crystal; symmetry; theory; result
ordered Hf₀.₅Zr₁.₅SnC; P3m1; DFT (r2SCAN); "DOS-weighted average of E − EF over occupied Sn 5p states -3.10 eV; 2p-projected electron count per C site in the occupied bands 3.3; DOS-weighted average of E − EF over occupied C 2p states -3.60 eV"
MnAgNaBr₄; Imma; r²SCAN+U+rVV10; largest magnetic moment from the spin density integrated over an atomic sphere 4.44 μB